DFT results

We ran r2SCAN on monoclinic As4 Hf1 Mg1 Sc2 in P2/m, monoclinic and found that its volume-specific absorption cross-section σ_abs/V of a small sphere in H₂O (400–700 nm) is 12 μm²/μm³ and its volume-specific absorption cross-section σ_abs/V of a small sphere in H₂O (700–1350 nm) is 3.2 μm²/μm³.
We ran r2SCAN on rhombohedral In1 N1 Zr2 in R-3m, rhombohedral and found that its volume-specific absorption cross-section σ_abs/V of a small sphere in H₂O (400–700 nm) is 14 μm²/μm³ and its volume-specific absorption cross-section σ_abs/V of a small sphere in H₂O (700–1350 nm) is 4.4 μm²/μm³.
We ran r2SCAN on hexagonal In1 O1 Y3 in P6₃/mmc, hexagonal and found that its volume-specific absorption cross-section σ_abs/V of a small sphere in H₂O (400–700 nm) is 22 μm²/μm³ and its volume-specific absorption cross-section σ_abs/V of a small sphere in H₂O (700–1350 nm) is 6.9 μm²/μm³.
When tetragonal Ir5 Ta4 Zn1 in P4/mmm, tetragonal is calculated with r2SCAN, the volume-specific absorption cross-section σ_abs/V of a small sphere in H₂O (400–700 nm) is 9.7 μm²/μm³ and the volume-specific absorption cross-section σ_abs/V of a small sphere in H₂O (700–1350 nm) is 7.7 μm²/μm³.
We ran r2SCAN on tetragonal Ag1 In14 Mg1 in P4/mmm, tetragonal and found that its volume-specific absorption cross-section σ_abs/V of a small sphere in H₂O (400–700 nm) is 3.6 μm²/μm³ and its volume-specific absorption cross-section σ_abs/V of a small sphere in H₂O (700–1350 nm) is 0.94 μm²/μm³.
We ran r2SCAN on trigonal Ag2 Ir1 Mg6 in P-3m1, trigonal and found that its volume-specific absorption cross-section σ_abs/V of a small sphere in H₂O (400–700 nm) is 15 μm²/μm³ and its volume-specific absorption cross-section σ_abs/V of a small sphere in H₂O (700–1350 nm) is 3.8 μm²/μm³.
We ran r2SCAN on Hf3Ir7Si4 in C2/m and found that its volume-specific absorption cross-section σ_abs/V of a small sphere in H₂O (400–700 nm) is 11 μm²/μm³ and its volume-specific absorption cross-section σ_abs/V of a small sphere in H₂O (700–1350 nm) is 4.3 μm²/μm³.
We ran r2SCAN on hexagonal N2 S1 Sb1 Zr4 in P-6m2, hexagonal and found that its volume-specific absorption cross-section σ_abs/V of a small sphere in H₂O (400–700 nm) is 18 μm²/μm³ and its volume-specific absorption cross-section σ_abs/V of a small sphere in H₂O (700–1350 nm) is 4.4 μm²/μm³.
When Y4Mg2C in Cmmm is calculated with r2SCAN, the volume-specific absorption cross-section σ_abs/V of a small sphere in H₂O (400–700 nm) is 21 μm²/μm³ and the volume-specific absorption cross-section σ_abs/V of a small sphere in H₂O (700–1350 nm) is 6.1 μm²/μm³.
When cubic ordered Ta₀.₅Nb₀.₅Fe₂ in F-43m, cubic is calculated with r2SCAN, the volume-specific absorption cross-section σ_abs/V of a small sphere in H₂O (400–700 nm) is 11 μm²/μm³ and the volume-specific absorption cross-section σ_abs/V of a small sphere in H₂O (700–1350 nm) is 4.0 μm²/μm³.
We ran r2SCAN on Mg5Rh2Pt in Pbam and found that its volume-specific absorption cross-section σ_abs/V of a small sphere in H₂O (400–700 nm) is 18 μm²/μm³ and its volume-specific absorption cross-section σ_abs/V of a small sphere in H₂O (700–1350 nm) is 5.9 μm²/μm³.
When cubic Er4 In1 Rh1 in F-43m, cubic is calculated with r2SCAN, the volume-specific absorption cross-section σ_abs/V of a small sphere in H₂O (400–700 nm) is 15 μm²/μm³ and the volume-specific absorption cross-section σ_abs/V of a small sphere in H₂O (700–1350 nm) is 5.4 μm²/μm³.
We ran r2SCAN on tetragonal Au1 Ga4 Y2 Zn3 in P-4m2, tetragonal and found that its volume-specific absorption cross-section σ_abs/V of a small sphere in H₂O (400–700 nm) is 14 μm²/μm³ and its volume-specific absorption cross-section σ_abs/V of a small sphere in H₂O (700–1350 nm) is 5.0 μm²/μm³.
We ran r2SCAN on monoclinic In1 La1 Mg11 in C2/m, monoclinic and found that its volume-specific absorption cross-section σ_abs/V of a small sphere in H₂O (400–700 nm) is 11 μm²/μm³ and its volume-specific absorption cross-section σ_abs/V of a small sphere in H₂O (700–1350 nm) is 2.5 μm²/μm³.
When tetragonal Ag1 Cu2 Se4 Te1 in I-42m, tetragonal is calculated with r²SCAN+rVV10, the volume-specific absorption cross-section σ_abs/V of a small sphere in H₂O (400–700 nm) is 23 μm²/μm³ and the volume-specific absorption cross-section σ_abs/V of a small sphere in H₂O (700–1350 nm) is 5.3 μm²/μm³.
When tetragonal Eu1 Fe2 Si2 in I4/mmm, tetragonal is calculated with r2SCAN, the volume-specific absorption cross-section σ_abs/V of a small sphere in H₂O (400–700 nm) is 17 μm²/μm³ and the volume-specific absorption cross-section σ_abs/V of a small sphere in H₂O (700–1350 nm) is 5.9 μm²/μm³.